Computed values

We ran r²SCAN+U on CoPO4 (space group Pnma) and found that its cell volume is 267.8 Å³ and its number of formula units Z is 4.
When Ta3W2Mo (space group P4/mmm) is calculated with HSE03, the cell volume (Z = 1) is 100.4 Å³.
When MgTa3C (space group Pm-3m) is calculated with GGA-PBEsol, the cell volume (Z = 1) is 79.29 Å³.
When GaCoNiV (space group #216) is calculated with GGA-PBEsol, the cell volume is 184.9 Å³, the number of atoms in the cell is 16 and the volume per atom is 11.56 Å³.
When SnZnMgO4 (space group #74) is calculated with AM05, the cell volume (28 atoms) is 325.6 Å³.
When Ca3SiO (space group Pm-3m) is calculated with DFT-LDA, the cell volume (Z = 1) is 97.13 Å³.
We ran GGA-PBEsol on NbHf2C2N (space group #156) and found that its cell volume (Z = 1) is 69.60 Å³.
When TiSiO4 (space group Pmma) is calculated with r²SCAN, the cell volume is 244.6 Å³ and the number of formula units Z is 2.